Simulation summary

formula	space group	theory	result
Ga9Ni6Co2LiAs2	No. 10	PBEsol	volume of the unit cell 268.6 Å³; number of atoms in the cell 20
Zr4CN3	No. 12	PBE	cell volume V 199.1 Å³; number of formula units Z 2
Cd5S2Te3	No. 44	PBEsol+D3	volume of the conventional unit cell 585.2 Å³; number of atoms in the cell 20; volume per atom 29.26 Å³
SnPb2CaTe3S	No. 6	PBEsol	volume of the unit cell (Z = 1) 245.5 Å³